{"compound": "monoclinic F4LaO2Ta", "space_group": "C2/m", "method": "r2SCAN+rVV10", "net magnetic moment [μB per formula unit]": 0.00}
{"compound": "cubic Be13Ce", "space_group": "Fm-3c", "method": "r2SCAN", "net magnetic moment [μB per formula unit]": 0.82}
{"compound": "rhombohedral BaCl6Cs4", "space_group": "R-3c", "method": "r2SCAN", "net magnetic moment [μB per formula unit]": 0.00}
{"compound": "Hf3O", "space_group": "R-3c", "method": "r2SCAN", "net magnetic moment [μB per formula unit]": 0.00}
{"compound": "hexagonal C12Sb4Sn5Ta6Ti12", "space_group": "P-62m", "method": "r2SCAN", "net magnetic moment [μB per formula unit]": 0.00}
{"compound": "monoclinic Se4VZr", "space_group": "P2_1", "method": "HSEsol", "remark": "another spin order may be lower", "net magnetic moment [μB per formula unit]": 1.03}
{"compound": "La3Ni4As4", "space_group": "Immm", "method": "r2SCAN", "net magnetic moment [μB per formula unit]": 0.00}
{"compound": "tetragonal AcInSe2", "space_group": "I4_1/amd", "method": "optB86b-vdW", "net magnetic moment [μB per formula unit]": 0.00}
{"compound": "monoclinic FeO6RuSr2", "space_group": "C2/m", "method": "PBEsol", "remark": "other calculations of this phase find no net moment", "net magnetic moment [μB per formula unit]": 5.69}
{"compound": "orthorhombic Fe2Ir3RhTa2", "space_group": "Fmmm", "method": "LDA", "remark": "another spin order may be lower", "net magnetic moment [μB per formula unit]": 2.54}
{"compound": "rhombohedral AsIn16O48Sc15", "space_group": "R3", "method": "r2SCANh", "net magnetic moment [μB per formula unit]": 0.00}
{"compound": "triclinic CrHgO6Pb2", "space_group": "P-1", "method": "r2SCAN+rVV10", "net magnetic moment [μB per formula unit]": 0.00}
{"compound": "K6Co4O11", "space_group": "C2/m", "method": "r2SCAN+U", "net magnetic moment [μB per formula unit]": 0.00}
{"compound": "tetragonal Co4Pd4PtRu4", "space_group": "I4/m", "method": "r2SCAN", "remark": "another spin order may be lower", "net magnetic moment [μB per formula unit]": 10.25}
{"compound": "orthorhombic AlLi2MnO4", "space_group": "Pmn2_1", "method": "HSE06", "remark": "another spin order may be lower", "net magnetic moment [μB per formula unit]": 4.0}
{"compound": "cubic La4MgNi", "space_group": "F-43m", "method": "PBE", "net magnetic moment [μB per formula unit]": 0.00}